First-principles data

In3NAs2 (P3m1) by hybrid DFT (HSE06) → unit-cell volume (Z = 1) 142.8 Å³
hexagonal Ag2Te (#194) by SG4 → unit-cell volume (Z = 2) 144.7 Å³
monoclinic Cs5K3S2Se2 (#8) by DFT (PBEsol) → unit-cell volume 998.3 Å³, number of atoms in the cell 24
tetragonal BiO2Sc2 (#139) by DFT (PBEsol) → unit-cell volume (Z = 2) 167.2 Å³
cubic HfTa2 (#227) by DFT (r2SCAN) → unit-cell volume 476.2 Å³, number of formula units Z 8
Fe2P-type FeMnP by DFT (LDA) → unit-cell volume 97.37 Å³, number of formula units Z 3, volume per atom 10.82 Å³
orthorhombic AlGaN2 (#26) by DFT (PBEsol) → unit-cell volume 87.29 Å³, number of atoms in the cell 8
WIr2Co (Ama2) by rMS-RPBEl → unit-cell volume 214.9 Å³, number of atoms in the cell 16
tetragonal CsLi2O4V (#121) by DFT (PBEsol) → unit-cell volume (Z = 2) 230.1 Å³
Ni4HfZrSi4 (Cmmm) by MACE-MPA-0 (machine-learned potential) → unit-cell volume 274.0 Å³, number of formula units Z 2
trigonal Be2MgN2 (#164) by DFT (r2SCAN) → unit-cell volume (5 atoms) 38.05 Å³, volume per atom 7.610 Å³
monoclinic Ge2Si (#5) by DFT (r2SCAN) → unit-cell volume (24 atoms) 479.5 Å³
Ta3NbSe8 (R3m) by vdW-DF3-opt2 → unit-cell volume (hexagonal axes, 36 atoms) 787.7 Å³
monoclinic MgSb2 (#11) by PET-MAD-S 1.6 (machine-learned potential) (remark: doubtful: it relaxed to a cell whose proportions differ from the given one's by over 8%) → unit-cell volume (6 atoms) 182.3 Å³
HfN (P63/mmc) by PET-MAD-S 1.6 (machine-learned potential) → unit-cell volume 45.98 Å³, number of atoms in the cell 4
rhombohedral Pb3S8Sn (#148) by r²SCAN+rVV10 → unit-cell volume (hexagonal axes) 963.3 Å³, number of formula units Z 3, volume per atom 26.76 Å³
orthorhombic Nb2O8VW (#65) by DFT (PBEsol) (remark: not the ground state; doubtful) → unit-cell volume (Z = 2) 266.0 Å³
orthorhombic Cu2Ti (#63) by DFT (LDA) → unit-cell volume (Z = 4) 150.3 Å³, volume per atom 12.52 Å³
orthorhombic Ru3Te5 (#36) by r²SCAN+rVV10 → unit-cell volume 3562 Å³, number of atoms in the cell 160
Lu2PtSi3 (P6/mmm) by DFT (r2SCAN) → unit-cell volume 221.6 Å³, number of formula units Z 2
tetragonal AgF6HgRb2 (#87) by DFT (r2SCAN) → unit-cell volume 355.8 Å³, number of formula units Z 2, volume per atom 17.79 Å³
trigonal Mg2P2Sr (#164) by DFT (PBEsol) → unit-cell volume 113.8 Å³, number of atoms in the cell 5, volume per atom 22.75 Å³
monoclinic AgAs2Au2K3 (#12) by DFT (PBEsol) → unit-cell volume 428.5 Å³, number of formula units Z 2
tetragonal Ga4La2Ni3Pd (#115) by DFT (r2SCAN) → unit-cell volume (10 atoms) 178.7 Å³, volume per atom 17.87 Å³
tetragonal Al2Re2Ru (#139) by DFT (r2SCAN) → unit-cell volume (10 atoms) 139.2 Å³
orthorhombic F5Ni2 (#65) by r²SCAN+U → unit-cell volume 179.2 Å³, number of atoms in the cell 14, volume per atom 12.80 Å³
triclinic Br8KLiNp2 (#2) by r²SCAN+rVV10 → unit-cell volume 407.2 Å³, number of formula units Z 1
rock salt SnTe (#225) by DFT (PBEsol) → unit-cell volume 247.6 Å³, number of atoms in the cell 8
hexagonal InN2SZr4 (#187) by DFT (r2SCAN) → unit-cell volume 130.0 Å³, number of atoms in the cell 8
hexagonal La3O6V (#189) by DFT (PBEsol) → unit-cell volume 196.7 Å³, number of formula units Z 1
triclinic BrH2IO2 (#2) by r²SCAN+D4 → unit-cell volume (Z = 2) 226.9 Å³, volume per atom 18.91 Å³
rhombohedral In2N5Sc3 (#166) by DFT (r2SCAN) → unit-cell volume (hexagonal axes) 356.1 Å³, number of formula units Z 3